Compound; Space group; Functional; Result
ScAlO₃ (scandium aluminum oxide); I4/mcm, No. 140; DFT-PBE; cell volume (Z = 4) 192.4 Å³
Al₃In₅P₂Sb₆; Pm, No. 6; PET-OMat-S (machine-learned potential); "cell volume 502.3 Å³; number of formula units Z 1"
Li13Co6FeO20; Cm; r2SCAN+U; cell volume (Z = 2) 636.0 Å³
Ga₃P₂N; I-4m2, No. 119; DFT-PBEsol; "cell volume (12 atoms) 202.0 Å³; volume per atom 16.83 Å³"
Au₂AgSn intermetallic; Amm2, No. 38; DFT-PBEsol; "cell volume 293.1 Å³; number of formula units Z 4"
Ge₂S₃H₂; R-3, No. 148; r2SCAN+D3(BJ); cell volume (hexagonal axes, 84 atoms) 1706 Å³
NaAsS₂; P2₁/c, No. 14; DFT-r2SCAN; "cell volume 378.4 Å³; number of atoms in the cell 16"
Li₂ZnBr₄ (lithium zinc bromide); P-42m, No. 111; PET-OMAD-S+D3(BJ) (machine-learned potential); cell volume (Z = 1) 172.9 Å³
Lu2Fe17; R-3m; MACE-MPA-0 (machine-learned potential); cell volume (hexagonal axes, 57 atoms) 762.4 Å³
Cd₆Te₅S; I222, No. 23; PET-OMat-S (machine-learned potential); "cell volume (24 atoms) 736.7 Å³; volume per atom 30.69 Å³"
matlockite-type BaHBr; -; vdW-DF-cx; cell volume (Z = 2) 146.5 Å³
ordered LaMg₂.₅Zn₁.₅; C2, No. 5; DFT-r2SCAN; "cell volume (20 atoms) 482.3 Å³; volume per atom 24.11 Å³"
TiAg₃ intermetallic; P6₃/mmc, No. 194; DFT-PBEsol; cell volume (8 atoms) 133.2 Å³
SrCuAs (strontium copper arsenide); P6₃/mmc, No. 194; optB88-vdW; "cell volume (6 atoms) 137.8 Å³; volume per atom 22.97 Å³"
Ba6Ni5O15; R32; DFT-r2SCAN; "cell volume (hexagonal axes) 1087 Å³; number of formula units Z 3"
LaHf₂N₃ (lanthanum hafnium nitride); P-3m1, No. 164; DFT-r2SCAN; "cell volume (Z = 1) 80.46 Å³; volume per atom 13.41 Å³"
MnAlB (manganese aluminum boride); C2/m, No. 12; HSE12s; "cell volume 120.3 Å³; number of formula units Z 4"
CsLiCu₂Br₄ (cesium lithium copper bromide); I222, No. 23; MACE-MPA-0+D3(BJ) (machine-learned potential); "cell volume 501.2 Å³; number of formula units Z 2"
ZnFe₂GeN₄; Pc, No. 7; DFT-r2SCAN; "cell volume (Z = 10) 895.2 Å³; volume per atom 11.19 Å³"
ordered CdS₀.₅Se₀.₅; Pmn2₁, No. 31; Stillinger-Weber (force field); "cell volume 209.8 Å³; number of atoms in the cell 8"
ordered MgS₀.₂₅Se₀.₇₅; Cm, No. 8; DFT-PBEsol; cell volume (16 atoms) 403.0 Å³
Lu2CdS4; Fd-3m; DFT (LDA); cell volume (Z = 8) 1283 Å³
K₈Co₃O₈ (potassium cobalt oxide); C2/m, No. 12; r2SCAN+U; "cell volume 779.8 Å³; number of atoms in the cell 38"
CuAl₄ intermetallic; I4/mmm, No. 139; DFT-PBEsol; "cell volume 149.5 Å³; number of formula units Z 2; volume per atom 14.95 Å³"